Computed values

compound; space group; functional; result
CdSb; Pbca; PET-OMat (a learned potential that was trained on PBE), at its own relaxed structure and not DFT's; "unit cell volume 483.5 Å³; number of formula units Z 8"
W3RuCN; C2; SOGGA; "unit-cell volume 144.0 Å³; number of atoms in the cell 12"
Mg2AgInSe4; I-42m; PET-OMat-S+D3(BJ) (machine-learned potential); unit-cell volume (16 atoms) 427.8 Å³
Al2MoTe4; P-1, #2; r²SCAN+rVV10; "cell volume V 1243 Å³; number of atoms in the cell 42"
BaSrPdAg; F-43m, #216; DFT (r2SCAN); cell volume V (Z = 4) 471.5 Å³
LaTa2Ir2; Fmmm, #69; DFT (r2SCAN); cell volume (20 atoms) 425.1 Å³
tetragonal BaWO4; -; DFT (LDA); unit cell volume (Z = 4) 378.9 Å³
MgZn3Te4; Pmm2; DFT (PBE); unit cell volume (8 atoms) 246.0 Å³
Fe14CoGa; Cmmm; DFT (PBEsol); "volume of the unit cell 354.6 Å³; number of atoms in the cell 32; volume per atom 11.08 Å³"
Li2PdAl; F-43m, #216; DFT (r2SCAN); cell volume V (16 atoms) 223.2 Å³
Sc4BiSb3S4; I4mm, #107; PET-OMat-S (machine-learned potential); cell volume (24 atoms) 554.9 Å³
Zr7PS12; R-3; DFT (r2SCAN); "conventional cell volume (hexagonal axes, Z = 3) 1377 Å³; volume per atom 22.95 Å³"
TaTi2Si6; C222; DFT (PBEsol); "unit-cell volume 251.7 Å³; number of formula units Z 2"
MoTeSe; R3m, #160; r²SCAN+rVV10; "volume of the conventional unit cell (hexagonal axes, Z = 3) 207.6 Å³; volume per atom 23.07 Å³"
Pt2Ni3Sn4; P3m1, #156; DFT (r2SCAN); "cell volume 157.0 Å³; number of atoms in the cell 9; volume per atom 17.44 Å³"
CoNiSi4; R-3m, #166; CHGNet 0.3.0 (machine-learned potential); unit cell volume (hexagonal axes, 18 atoms) 234.5 Å³
LuVNO; P4/mmm, #123; PET-OMat-S (machine-learned potential); unit cell volume (Z = 1) 48.56 Å³
fcc Cu; -; revPBE; "unit cell volume (4 atoms) 49.07 Å³; volume per atom 12.27 Å³"
Co2O3; Pbcn, #60; DFT (r2SCAN); "unit cell volume 163.0 Å³; number of formula units Z 4"
BiVO4; Cmcm; DFT (r2SCAN); cell volume (Z = 4) 385.0 Å³
double perovskite Ba2ZnWO6; -; r²SCAN0; cell volume V (Z = 4) 528.4 Å³
LaAuO2; P63/mmc; DFT (r2SCAN); "volume of the conventional unit cell 155.1 Å³; number of atoms in the cell 8"
LiCH3O3; Pna21; MACE-MPA-0+D3(BJ) (machine-learned potential); cell volume (32 atoms) 318.6 Å³
HfRuFeGe; F-43m, #216; MACE-MPA-0 (machine-learned potential); unit cell volume (Z = 4) 230.5 Å³